Calculated properties

diplatinum silicide (Fm-3m) was studied in r2SCAN, where its net moment equals 0.00 μB/formula unit.

Within r2SCAN, CrNi2Ir (I4/mmm) is found to have a net magnetic moment of 0.00 μB/formula unit.

Within PBEsol, CaRuO3 (I4/mcm) is found to have a magnetic moment of 0.35 μB per formula unit.

Fe2Co (Fmmm) was studied in PBEsol (remark: another spin order may be lower), where its magnetic moment equals 6.68 μB/formula unit.

Within r2SCAN, trititanium aluminide (I4/mmm) is found to have a magnetic moment per formula unit of 0.00 μB.

Cs2CuB2O5 (Cc) was studied in r2SCAN, where its total magnetic moment equals 0.00 μB/formula unit.

Zr2Co3Pt3 (Pmmm) was studied in r2SCAN, where its net magnetic moment equals 2.65 μB per formula unit.

MnGeI4 (C2/m) was studied in LDA+U (remark: other calculations of this phase find no net moment), where its magnetic moment equals 5.00 μB/formula unit.